crystal & space group & case & theory & remark & result \\
\hline
a-AlHfOxNy (Al:Hf = 82:18, O:N = 52:48) & - & - & r²SCAN+rVV10 & a learned potential made the glass; this method failed its lab check; its conductivities tend to be low & Allen-Feldman thermal conductivity (100 K) 0.401 W/(m K); Allen-Feldman thermal conductivity (150 K) 0.644 W/(m K); Allen-Feldman thermal conductivity (200 K) 0.837 W/(m K); Allen-Feldman thermal conductivity (250 K) 0.982 W/(m K); Allen-Feldman thermal conductivity (400 K) 1.23 W/(m K); Allen-Feldman thermal conductivity (500 K) 1.31 W/(m K) \\
divanadium trisulfide (V2S3) & P21/c & - & DFT-HSE06 & - & calculated least direct gap 0.37 eV \\
CuAuZn3 & P21/m & - & DFT-r2SCAN & - & field gradient Vzz (Cu) 2.14 ×10²¹ V/m²; field gradient's asymmetry (Cu) 0.70; quadrupole coupling size (Cu) 11.4 MHz; highest NQR line (Cu) 6.16 MHz \\
Ba2CeInSe5 & Cmc21 & - & r²SCAN+rVV10 & - & nearest neighbours (In–Se) 2.53 Å; nearest neighbours (Ce–Se) 2.87 Å; nearest neighbours (Ba–Se) 3.28 Å \\
RbCuO2 & Cmcm & - & r²SCAN's bands fitted to HSE06's (with spin-orbit coupling) & - & band gap of the bands used, in HSE06 with spin-orbit coupling 3.00 eV \\
Sc5MgIn6 & Immm & - & DFT-r2SCAN & - & calculated band gap 0.0 eV \\
Na5Pd2Tl5 & R-3m & (01-12) facet & DFT-r2SCAN & - & work function 2.7 eV \\
V2AlN & P63/mmc & - & DFT-r2SCAN & - & states at the Fermi level per eV per atom of its element (V 3d) 0.89; states at the Fermi level per eV per atom of its element (Al 3p) 0.075; states at the Fermi level per eV per atom of its element (N 2p) 0.078 \\
Au6Ga2Ge & C2/m & - & DFT-r2SCAN & - & interband ε2 (0.5 eV) 103; interband ε2 (0.75 eV) 72; interband ε2 (1 eV) 52; interband ε2 (1.25 eV) 41; interband ε2 (1.5 eV) 32; interband ε2 (2 eV) 18 \\
YCo2Zn5 & Immm & - & DFT-r2SCAN & - & electrons per atom (filled shells, Y 4d) 2.6; band centre from the Fermi level (filled shells, Y 4d) -1.98 eV; electrons per atom (filled shells, Co 3d) 8.0; band centre from the Fermi level (filled shells, Co 3d) -2.07 eV; electrons per atom (filled shells, Zn 3d) 10; band centre from the Fermi level (filled shells, Zn 3d) -7.41 eV \\
NbPd2 & Immm & - & DFT-r2SCAN & - & plasma energy 6.0 eV; root mean square Fermi speed 0.61 ×10⁶ m/s; states of both spins at Fermi level 0.58 per eV per atom; electron phonon coupling lambda 0.40; transport electron phonon coupling 0.43; phonon energy below which half of the transport coupling lies 18 meV \\
C10H10N4 & P-1 & - & r²SCAN+rVV10 & - & electrons per atom (filled shells, C 2p) 2.7; band centre from the valence band top (filled shells, C 2p) -5.31 eV; electrons per atom (filled shells, H 1s) 0.7; band centre from the valence band top (filled shells, H 1s) -6.14 eV; electrons per atom (filled shells, N 2p) 3.8; band centre from the valence band top (filled shells, N 2p) -4.08 eV \\
SrCrF5 & C2/c & - & r²SCAN+U & - & energy above hull 25 meV/atom; density 3.55 g/cm³ \\
RuIr2Ga3 & Cmmm & - & DFT-r2SCAN & - & mean Bader charge (Ru) -0.55 e; mean Bader charge (Ir) -0.93 e; mean Bader charge (Ga) 0.80 e \\
LaMg2SnGe & I4mm & - & DFT-r2SCAN & - & mean Bader basin volume (La) 25.9 Å³; mean Bader basin volume (Mg) 7.4 Å³; mean Bader basin volume (Sn) 43.2 Å³; mean Bader basin volume (Ge) 38.8 Å³ \\
Li2CdAl & F-43m & - & DFT-r2SCAN & - & least plasma energy over polarisations 6.89 eV; ratio of the second-greatest to the greatest of the three principal plasma energies 1; share of sunlight that a flat surface absorbs 31 %; transmittance of daylight through a film 10 nm thick 63 %; plasmonic quality −ε1/ε2 at 250 nm 2.01; reflectance at 250 nm 74 % \\